Calculated properties

When C at the Si position adjacent to C at the N position in β-Si$_3$N$_4$ is calculated with PBE0, the complex binding energy for (C$_\text{N}$–C$_\text{Si}$)$^{••}$ formed from C$_\text{N}^{•}$ + C$_\text{Si}^{•}$ (> 0 is attractive) is 0.67 eV, the complex binding energy for (C$_\text{N}$–C$_\text{Si}$)$^{•}$ formed from C$_\text{N}^{•}$ + C$_\text{Si}^{×}$ (> 0 is attractive) is 0.88 eV, the complex binding energy for (C$_\text{N}$–C$_\text{Si}$)$^{×}$ formed from C$_\text{N}^{×}$ + C$_\text{Si}^{×}$ (> 0 is attractive) is 1.13 eV, the complex binding energy for (C$_\text{N}$–C$_\text{Si}$)′ formed from C$_\text{N}$′ + C$_\text{Si}^{×}$ (> 0 is attractive) is 0.95 eV and the complex binding energy for (C$_\text{N}$–C$_\text{Si}$)′′′ formed from C$_\text{N}$′ + C$_\text{Si}$′′ (> 0 is attractive) is 0.03 eV.
We ran HSE06 on Sc at the Mg position in MgAl$_2$S$_4$ (space group #166) and found that its charge-state transition level (+/-) referenced to the VBM is 2.52 eV and its charge-state transition level (+/-) under the CBM is 0.46 eV.
We ran r2SCAN+rVV10 on CdSb$_6$S$_8$I$_4$ (space group #2) and found that its hole density-of-states effective mass is 1.7 m0, its effective density of states for holes at T = 300 K is 5.4e+19 per cm³ and its valence-band separation E$_{v1}$ − E$_{v2}$ is 0.06 eV.
When Y$_2$Rh$_4$InGe$_3$ (space group #115) is calculated with r²SCAN, the bulk elastic modulus is 144 GPa.
We ran r2SCAN with HSE06 band edges on Ti on Zn's site in ZnTi(BO3)2 (space group P21/c) (in the growth that favours it most) (remark: further charges may be stable) and found that its formation energy at the VBM for charge state +2 is -6.52 eV and its formation energy at the VBM for charge state +1 is -3.49 eV.
We ran SevenNet-l3i5 (machine-learned potential) on Y$_2$Ni$_6$B (space group #225) and found that its lowest q = 0 optical phonon frequency ν$_{opt}$ (minus sign if imaginary) is 69.73 cm-1.
When a (100) slab of TiTaO$_4$ (space group #65) (O-terminated, with TiTaO$_2$ beneath) is calculated with r²SCAN, the perpendicular relaxation of the outermost oxygen atoms away from the slab's central plane is 0.06 angstrom.
We ran r²SCAN on orthorhombic MnCoSi (calculated at 300 K) and found that its median mean free path Λ of thermal energy carriers is 36 nm, its median v$_g$ of heat-carrying phonons is 3.2 km/s and its median τ of heat-carrying phonons is 12 ps.
We ran r2SCAN+rVV10 on K$_4$CeTb$_3$S$_8$ (space group #166) and found that its separation of the two highest valence bands in the VBM spin channel is 2.02 eV and its splitting between the highest spin-up and highest spin-down valence states is 2.00 eV.
When AgCdInPo3 (space group Cm) is calculated with HSE06, the computed VBM–CBM gap is 0.00 eV.
When AlTe (space group #12) is calculated with AM05, the density of states within about 0.4 eV of the Fermi energy is 0.424 states/eV per atom.
When C$_{12}$H$_{10}$Hg (space group #14) is calculated with r2SCAN+rVV10, the average electron effective mass is 1.40 m0.
When Li at the Sr position in SrBiO$_2$Br (space group #63) (growth conditions giving the lowest defect formation energy) is calculated with r2SCAN with HSE06 band edges (remark: further charges may be stable), the formation energy ΔE$_f$ with the Fermi level at the center of the bandgap is -0.15 eV.
We ran r²SCAN on ScHf7 (space group Immm) and found that its unscreened free-carrier plasma energy ħω_p is 2.29 eV, its lowest principal unscreened plasma frequency is 2.20 eV, its lowest volume plasmon energy E$_p$ is 16.06 eV, its localized surface plasmon resonance quality factor −ε$_1$/ε$_2$ at 633 nm is 0.05, its opaque-surface solar absorptance α$_{sol}$ is 41 % and its daylight transmission at 10 nm thickness is 21 %.
When Mg4GeSi (space group P4/mmm) is calculated with HSE06, the computed minimum direct band gap is 0.53 eV and the computed electronic band gap E$_g$ with SOC included is 0.40 eV.
When TaCoSi (space group #216) is calculated with r²SCAN, the ρ$_{calc}$ is 10.18 g/cm3, the ⟨d$_{NN}$⟩ is 2.421 angstrom, the length of lattice vector a is 5.592 angstrom and the average of the 4 shortest interatomic distances from the Ta site is 2.421 angstrom.
We ran r2SCAN+rVV10 on HgZn6O7 (space group P63) and found that its shear modulus G is 33 GPa and its tensile modulus is 93 GPa.
When MgGe(BO$_3$)$_2$ (space group #148) is calculated with r2SCAN shifted to the HSE06 gap, the static index of refraction (electronic only) is 1.74, the high-frequency dielectric constant ε$_∞$ is 3.02, the index of refraction at 589 nm is 1.75, the birefringence in the long-wavelength limit is 0.082, the birefringence at 589 nm is 0.085 and the Abbe number (ν$_d$) is 74.
We ran r²SCAN on CsCdTlCl$_6$ (space group #149) and found that its ε(0) is 6.8.
When HfV$_2$Se$_6$ (space group #12) (constrained to the HfPt$_2$Se$_6$ lattice) is calculated with r2SCAN+rVV10, the density of states within about 0.2 eV of the Fermi energy is 0.581 states/eV per atom, the near-E$_F$ spin polarization is 73.10 % and the maximum local spin moment is 1.515 μ_B.
We ran r²SCAN on La$_2$Si$_2$O$_7$ (space group #14) and found that its electron Fröhlich coupling constant is 2.92, its electron polaron binding energy is 185 meV, its electron polaron mass is 1.3 m0, its Fröhlich coupling constant α for holes is 5.84 and its average energy of the polar longitudinal-optic modes is 61 meV.
When Hg at the Cu position in Cu$_2$In$_2$S$_3$Te (space group #5) (1 in every 8 substituted) is calculated with vdW-DF2, the computed occupied-unoccupied gap is 0.000 eV.
When ScFe$_4$P$_2$ (space group #136) is calculated with r²SCAN, the V$_{zz}$(P) is -0.37 ×10²¹ V/m² and the η of the EFG at P is 0.39.
We ran r2SCAN+rVV10 with HSE06 band edges on N on O's site in PrOBr (space group P4/nmm) and found that its number of unpaired electrons in the +2 charge state is 1, its number of unpaired electrons in the 0 charge state is 1 and its number of unpaired electrons in the -1 charge state is 0.00.